Simulation summary

At the HSE06 level, HgZn₃Se₄ [Pmn2₁, orthorhombic] shows a calculated least direct gap of 1.70 eV, a calculated band gap with spin-orbit coupling of 1.58 eV and a calculated least direct gap with spin-orbit coupling of 1.58 eV.
At the r2SCAN level, Sc5Ge2Bi2 [Cmce] shows a mean Bader basin volume (Sc) of 12.6 Å³, a mean Bader basin volume (Ge) of 30.2 Å³ and a mean Bader basin volume (Bi) of 41.0 Å³.
According to r2SCAN+rVV10 shifted to the HSE06 gap, RbMg₂Cd₂As₃ [R-3m, rhombohedral] has a calculated onset above band gap of 0.05 eV, an onset of direct absorption at 10 per μm of 2.05 eV, a direct absorption at 589 nm of 11 per μm and an efficiency of an ideal solar cell 0.5 μm thick by direct absorption of 25.9 %.
According to r2SCAN, HfFeIrAl [F-43m, cubic] has a rms displacement along one axis at 0 K (Hf) of 0.026 Å, a rms displacement along one axis at 0 K (Fe) of 0.038 Å, a rms displacement along one axis at 0 K (Ir) of 0.026 Å and a rms displacement along one axis at 0 K (Al) of 0.047 Å.
According to r2SCAN+rVV10, amorphous Mg50Si50 oxide (remark: a learned potential made the glass) has a density of 2.74 g/cm³.
According to r2SCAN+rVV10, IrH2Cl6 [C2/c] has a mean electron mass of 17.00 electron masses.
At the r2SCAN level, NiRh2Pt [P4/mmm] shows a net moment of 0.57 μB per atom.
According to HSE06 with spin–orbit coupling, Ba₃Sb₂O [Pbam, orthorhombic] has a undoped conductivity over relaxation time (a, 600 K) of 0.00087 ×10¹⁸ per Ω m s, a undoped conductivity over relaxation time (a, 900 K) of 0.029 ×10¹⁸ per Ω m s, a undoped conductivity over relaxation time (b, 600 K) of 0.0020 ×10¹⁸ per Ω m s, a undoped conductivity over relaxation time (b, 900 K) of 0.055 ×10¹⁸ per Ω m s, a undoped conductivity over relaxation time (c, 600 K) of 0.0018 ×10¹⁸ per Ω m s and a undoped conductivity over relaxation time (c, 900 K) of 0.056 ×10¹⁸ per Ω m s.
According to r2SCAN shifted to the HSE06 gap, MgSe₂O₇ [P-1, triclinic] has a refractive index at 589 nm (at 49° from b) of 1.67, a refractive index at 589 nm (at 35° from a) of 1.68 and a refractive index at 589 nm (at 37° from c) of 1.69.
According to r2SCAN+rVV10, AuGaI₄ [I-4, tetragonal] has a distance to the next valence band of 0.00 eV.
According to rVV10, a two-dimensional (2D) nanosheet of NiSeS [R-3m, rhombohedral] (1L) has a cleavage energy of 0.64 J/m².
According to PBEsol, Mg₂Be₃S₄Se [Imm2, orthorhombic] has an energy of formation of -1.09 eV per atom.